Simulation summary

According to DFT-r2SCAN, MgZnS2 [Pna2_1, #33] has an electron Frohlich coupling of 0.741, an electron polaron binding of 35 meV, an electron polaron mass of 0.28 m_e, a hole Frohlich coupling of 1.66, a hole polaron binding of 80 meV and a hole polaron mass of 2.2 m_e.
At the r2SCAN+rVV10 level, CdP15 [P-1, #2] shows a field gradient Vzz (Cd) of -14.7 ×10²¹ V/m² and a field gradient's asymmetry (Cd) of 0.65.
According to HSE06 + SOC, n-type conduction in Bi2Al4O9 [Pbam, #55] has a Seebeck coefficient at 300 K (doping 1e+18 per cm³) of -444 μV/K, a Seebeck coefficient at 300 K (doping 1e+19 per cm³) of -251 μV/K, a Seebeck coefficient at 300 K (doping 1e+20 per cm³) of -92 μV/K and a Seebeck coefficient at 300 K (doping 1e+21 per cm³) of -28 μV/K.
According to r2SCAN+rVV10, HgGa4Sb4Te [R3m, #160] has a distance to the next valence band of 0.00 eV.
At the r2SCAN+rVV10 level, dithallium tritelluride (Tl2Te3) [Cc, #9] shows an elastic constant (C46) of 0.0 GPa.
According to DFT-r2SCAN, ScHfCu4 [F-43m] has a mean Bader charge (Sc) of 1.52 e, a mean Bader charge (Hf) of 1.32 e and a mean Bader charge (Cu) of -0.71 e.
At the DFT-r2SCAN level, MnFeGa [Pnma, #62] shows a plasma frequency of 4.15 eV, a rms Fermi velocity of 4.66 ×10⁵ m/s, a resistivity times mean free path of 16.7 ×10⁻¹⁶ Ω m², a lowest plasma frequency of 3.56 eV, a highest plasma frequency of 5.06 eV and a resistivity times mean free path along best axis of 11.9 ×10⁻¹⁶ Ω m².
According to r2SCAN+U, Mg14MnVO16 [P4/mmm, #123] has a shear modulus of 127 GPa, a Young's modulus of 304 GPa, a Poisson ratio of 0.20, a density of 3.84 g/cm³, a hydrostatic bulk modulus of 167 GPa and a universal anisotropy index of 0.09.